Task: estimate the r2SCAN result for γ-O<sub>5</sub>Ti<sub>3</sub>(31-4) (C2/c, no. 15).
Answer: surface energy γ 1.22 J/m²

Q: What does r2SCAN give for Cu<sub>3</sub>Ir<sub>2</sub>Ti<sub>4</sub> (P-3m1, no. 164)?
A: The enthalpy of formation is -0.46 eV atom⁻¹.

Q: What does r2SCAN give for Sc3Au4Si2 (C2/m)?
A: The bulk modulus K is 120 GPa.

Task: estimate the r2SCAN result for MoO<sub>3</sub> (P6<sub>3</sub>, no. 173) (300 K).
Answer: phonon frequency at which cumulative κ<sub>lat</sub> reaches 50% of the total 74 cm^-1 and phonon frequency at which cumulative κ<sub>lat</sub> reaches 90% of the total 170 cm^-1

Q: What does r2SCAN give for Mg3HgZn4Se8 (P3m1) (-3% biaxial strain in the (0001) plane, other dimensions held)?
A: The elastic strain energy is 19.63 meV atom⁻¹ and the average of the two in-plane principal stresses (tension taken as positive) is -4.399 GPa.

Q: What does r²SCAN+U give for As<sub>2</sub>Co<sub>2</sub>O<sub>8</sub>Sr (R-3, no. 148)?
A: The magnetization M is 0.46 μB per atom.

Task: estimate the r2SCAN result for In<sub>4</sub>S<sub>5</sub>Se (Pmmn, no. 59).
Answer: magnetization M 0.00 μB per atom

Task: estimate the r2SCAN result for NpO<sub>6</sub>Rb<sub>6</sub> (R-3, no. 148).
Answer: electron effective mass m<sub>n</sub>* (density of states) 1.3 m0, N<sub>C</sub> (300 K) 3.6e+19 cm^-3, gap to the next-higher conduction band in the same spin channel 0.49 eV, ΔE from CBM to opposite-spin CBM 0.00 eV, density of states effective mass of holes 25 m0 and N<sub>v</sub> at 300 K 3.1e+21 cm^-3

Task: estimate the r2SCAN result for Be4Te3Se (P-4m2).
Answer: average LO phonon energy 61 meV

Task: estimate the r²SCAN+rVV10 result for GeAs2Te4 (R-3m).
Answer: energy above the hull (EAH) 22 meV atom⁻¹, cohesive energy (E<sub>coh</sub>) 2.89 eV atom⁻¹, mass density 6.32 g/cm3 and ΔE<sub>f</sub> with SOC 0.002 eV atom⁻¹
Measurements on it find a density of 6.26 g/cm³ (trigonal, X-ray density).

Task: estimate the r2SCAN result for BBaGeRh<sub>3</sub> (Cmcm, no. 63).
Answer: perceptual lightness L* 75, colour parameter a* 0.00, CIELAB b* 2 and chroma C* 2

Task: estimate the r2SCAN result for BeSeO3·H2O (P212121) (remark: signs depend on the cell's orientation).
Answer: piezoelectric coefficient d<sub>14</sub> 4.3 pC/N, piezoelectric coefficient d<sub>25</sub> 2.0 pC/N and piezoelectric coefficient d<sub>36</sub> -1.6 pC/N

Task: estimate the r²SCAN+rVV10 result for RbCu2Br3 (Cmcm).
Answer: B/G ratio 2.27, compressional wave velocity 2.64 km s⁻¹, shear wave velocity 1.39 km s⁻¹, average acoustic velocity 1.55 km s⁻¹, T<sub>D</sub> 154 K and minimum lattice thermal conductivity κ<sub>min</sub> 0.33 W/m-K

Q: What does a photovoltaic cell's simulation (drift-diffusion, with HSE06's gap and AMSET on r²SCAN's bands) give for Mg<sub>18</sub>O<sub>40</sub>Pb<sub>11</sub> (C2/m, no. 12) (light: lamp, lifetime: 1, gap: HSE06, bands: semilocal)?
A: The light-to-electricity conversion efficiency under the lamp is 15.0 %, the Voc (lamp illumination) is 0.88 V, the short-circuit current per unit incident power under lamp illumination is 237 mA/W and the FF under lamp light is 72 %.

Q: What does r2SCAN give for BaLaNbO<sub>6</sub>Zn (P1, no. 1) (remark: signs depend on the cell's orientation)?
A: The r<sub>13</sub> is 2.89 pm/V, the r<sub>12</sub> is -2.76 pm/V, the r<sub>21</sub> is 2.71 pm/V, the r<sub>63</sub> is -1.31 pm/V, the r<sub>52</sub> is -1.10 pm/V and the r<sub>31</sub> is -1.05 pm/V.

Task: estimate the HSE06 with spin-orbit coupling result for CsFSnTe (P4mm, no. 99).
Answer: Rashba character of the spin texture around the valence band maximum in HSE06 46 %

Q: What does r2SCAN give for BaMg9Zn3 (C2/m)?
A: The elastic tensor component C<sub>46</sub> is -0.1 GPa.

Q: What does r²SCAN0 give for Hf<sub>2</sub>O<sub>6</sub>Zr (I4/m, no. 87)?
A: The ε<sub>inf</sub> is 3.22, the lowest Γ-point optical vibrational wavenumber is 60 cm^-1 and the highest Γ-point phonon frequency including LO–TO splitting is 783 cm^-1.

Q: What does r2SCAN give for O<sub>4</sub>Sr<sub>2</sub>Zr (Pbam, no. 55)?
A: The Froehlich coupling parameter of the electron polaron is 2.95, the electron-polaron binding energy E<sub>b</sub> is 187 meV, the electron effective mass including polaronic renormalisation is 1.5 m0, the Fröhlich coupling constant α for holes is 5.57 and the average LO phonon energy is 61 meV.

Q: What does r2SCAN give for Ag<sub>2</sub>Cu<sub>4</sub>Ni (R3m, no. 160) (remark: doubtful)?
A: The largest atomic spin magnetic moment is 0.452 μB.

Task: estimate the r²SCAN with HSE06 band edges result for europium replacing cadmium in chalcopyrite As<sub>2</sub>CdSi (growth conditions most conducive to defect formation).
Answer: formation energy for E<sub>F</sub> in the middle of the band gap 1.44 eV

Task: estimate the HSEsol result for TlAlPo2 (I4/mcm) (+4.5% biaxial strain in the (001) plane, other dimensions held).
Answer: computed E<sub>g</sub> 0.60 eV

Task: estimate the r2SCAN result for O<sub>4</sub>Tl<sub>3</sub>V (Imm2, no. 44).
Answer: avg. Bader vol. (Tl) 29.1 Å^3, avg. Bader vol. (V) 7.6 Å^3 and avg. Bader vol. (O) 15.6 Å^3

Q: What does HSEsol give for AuP<sub>3</sub>Si<sub>2</sub> (Cc, no. 9)?
A: The magnetization M is 0.00 μB per atom.

Task: estimate the DD-RSH-CAM result for Sb on Sn's site in ZnSn2O5 (Cmcm).
Answer: (0/+1) thermodynamic transition level above the valence band edge 4.27 eV and (0/+1) thermodynamic transition level below the conduction band edge 0.02 eV

Q: What does r²SCAN with spin–orbit coupling give for perite BiClO<sub>2</sub>Pb?
A: The valence-band spin splitting is 0.00 meV, the coefficient α of the SOC-induced valence-band spin splitting is 0.00 eV Å, the conduction-band spin splitting is 0.00 meV and the coefficient α of the linear-in-k spin splitting in the conduction band is 0.00 eV Å.

Q: What does r2SCAN give for AuBaLuTe<sub>3</sub> (Cmcm, no. 63)?
A: The enthalpy of formation is -1.39 eV atom⁻¹.

Q: What does PBEsol give for a neutral nitrogen interstitial in PdY<sub>3</sub>Zn<sub>2</sub> (P4/mmm, no. 123) (24 atoms/cell)?
A: The mean density of states in a window of roughly ±0.4 eV centred on E<sub>F</sub> is 0.644 states/eV per atom.

Task: estimate the r2SCAN result for AuLaNiSn<sub>2</sub> (P4/nmm, no. 129).
Answer: Fermi-level DOS projected onto La 5d orbitals (per eV per La atom) 0.53, Fermi-level DOS projected onto La 4f orbitals (per eV per La atom) 0.096, Fermi-level DOS projected onto Ni 3d orbitals (per eV per Ni atom) 0.38, Fermi-level DOS projected onto Au 5d orbitals (per eV per Au atom) 0.083, Fermi-level DOS projected onto Sn 5s orbitals (per eV per Sn atom) 0.038 and Fermi-level DOS projected onto Sn 5p orbitals (per eV per Sn atom) 0.29

Q: What does r²SCAN+U shifted to the HSE06 gap give for Ba<sub>2</sub>MoO<sub>6</sub>Sm (P-1, no. 2)?
A: The refractive index n (λ → ∞) is 2.20, the ε<sub>inf</sub> is 4.85, the refractive index at 589 nm is 2.28, the static electronic birefringence is 0.055, the Δn(589 nm) is 0.053 and the direct optical absorption onset E<sub>onset</sub> at 1 μm⁻¹ is 3.07 eV.

Task: estimate the r2SCAN result for B<sub>2</sub>MnRu<sub>5</sub>Ta<sub>2</sub> (P4/mbm, no. 127).
Answer: distance between the nearest ruthenium and boron atoms 2.16 Å, distance between the nearest manganese and ruthenium atoms 2.57 Å and distance between the nearest tantalum and boron atoms 2.59 Å

Task: estimate the r2SCAN result for Li<sub>2</sub>O<sub>3</sub>Ta (Immm, no. 71).
Answer: Bader partial charge averaged over Li sites 0.90 e, Bader partial charge averaged over Ta sites 2.51 e and Bader partial charge averaged over O sites -1.43 e